Simulation summary

c-Zr3N4 in I-43d was studied in optB88-vdW, where its unit cell volume equals 311.6 Å³, its number of atoms in the cell equals 28 and its volume per atom equals 11.13 Å³.
chalcopyrite MgSnAs2 in I-42d was studied in PET-OMAD-S (machine-learned potential), where its unit cell volume equals 441.2 Å³, its number of atoms in the cell equals 16 and its volume per atom equals 27.57 Å³.